Calculated properties

Compound; Theory; Remark; Valence band offset (film relative to the substrate) [eV]; Conduction band offset (film relative to the substrate) [eV]
GeO₂(100) [P4₂/mnm]/CdSe(10-10) [P6₃mc] heterointerface; r2SCAN+rVV10 with HSE06 band edges; -; -2.87; -0.58
ScPtSb(110) [F-43m]/Zr₃GeO₈(101) [I-42m] heterointerface; r2SCAN+rVV10 with HSE06 band edges; -; 4.00; -0.935
AlGaAs₂(112) [P-4m2] [zincblende (110)]/AlInP₂(112) [P-4m2] [zincblende (110)] heterointerface, coincidence cell 2; r2SCAN+rVV10 with dielectric-dependent hybrid r2SCAN band edges; not checked against measurements; 0.43; -0.08
SiO₂(001) [I-42d]/YTaO₄(11-1) [P2/c] heterointerface; r2SCAN+rVV10 with HSE06 band edges; -; -0.889; 1.31
CdS(11-20) [P6₃mc]/BN(0001) [P6₃/mmc] heterointerface; r2SCAN+rVV10 with HSE06 band edges; -; 0.26; -3.07
InGaN₂(010) [Pmc2₁] [wurtzite (10-10)]/MgSiN₂(010) [Pna2₁] heterointerface; r2SCAN+rVV10 with HSE06 band edges; -; 0.166; -3.83
BaTiO₃(110) [P4mm]/RbGeI₃(110) [Pm-3m] heterointerface; r2SCAN+rVV10 with HSE06 band edges; -; -2.01; 0.919
ZnPdF₆(0001) [R-3]/SnO₂(100) [P4₂/mnm] heterointerface; r2SCAN+rVV10 with HSE06 band edges; -; 0.661; 1.71
Cmcm TlI(010) on P-6m2 InSe(0001); r2SCAN+rVV10 with HSE06 band edges; -; 0.225; 1.37
P2/c Lu2WO6(001) on I-42m Cu2HgGeS4(110); r2SCAN+rVV10 with HSE06 band edges; -; -2.19; 1.47
P-3m1 ZrSe2(0001) on Pnnm OsSb2(010); r2SCAN+rVV10 with HSE06 band edges; -; 0.240; 0.201
Cc Cu2GeSe3(010) on Fd-3m Si(110); r2SCAN+rVV10 with HSE06 band edges; -; 0.288; -0.345